1. KAsF6 in C2/m: HSE06 cell volume V (Z = 2) 260.2 Å³, volume per atom 16.26 Å³
2. InAlSb2 in P-4m2: CHGNet 0.3.0 (machine-learned potential) unit-cell volume (4 atoms) 133.0 Å³
3. C16H12N8O2 in P-1: rVV10 unit cell volume (Z = 1) 362.6 Å³
4. Pb2ZrSnO6 in P4mm: rVV10 conventional cell volume 146.6 Å³, number of atoms in the cell 10
5. antifluorite Mg2Ge in Fm-3m: B3LYP cell volume (12 atoms) 262.8 Å³, volume per atom 21.90 Å³
6. La2Pt3ZnP4 in P-4m2: r2SCAN cell volume V (10 atoms) 181.1 Å³, volume per atom 18.11 Å³
7. TiOF in P42/m: r2SCAN unit cell volume 136.8 Å³, number of atoms in the cell 12
8. Zr5Sn3C in P63/mcm: r2SCAN conventional cell volume 364.3 Å³, number of formula units Z 2, volume per atom 20.24 Å³
9. As2OS2 in P-1: r2SCAN+rVV10 unit cell volume 401.2 Å³, number of atoms in the cell 20, volume per atom 20.06 Å³
10. MoSSe in P-3m1: PBE+D3(BJ) unit cell volume 110.7 Å³, number of atoms in the cell 6, volume per atom 18.44 Å³
11. La2Mn4AlGa3C2 in I4mm: r2SCAN unit cell volume 387.9 Å³, number of atoms in the cell 24, volume per atom 16.16 Å³
12. Lu2AuO2 in I4/mmm: r2SCAN+rVV10 volume of the unit cell 164.3 Å³, number of atoms in the cell 10